With MEAM (force field), we obtain for Ti5Ni7 in #164 a shear modulus (VRH average) of 54.25 GPa, a VRH-averaged elastic modulus E of 145.8 GPa, an elastic constant C11 of 255.2 GPa, an elastic constant C12 of 118.5 GPa, an elastic constant C13 of 104.0 GPa and an elastic constant C33 of 238.1 GPa.